formula, method, remark, result
amorphous Sr0.6Si0.4O1.02N0.25 on a GaN substrate, r2SCAN with hybrid band edges, a learned potential made the glass; this method failed a lab check: barrier for electrons, conduction band discontinuity (Sr0.6Si0.4O1.02N0.25 relative to GaN) 1.785 eV
Pbcn W2C (010)/P2_1/m ZrS3 (001), r2SCAN+rVV10 with HSE06 band edges, this method failed a lab check: a barrier's change between two metals on one substrate, n-SBH 0.31 eV; p-SBH 1.66 eV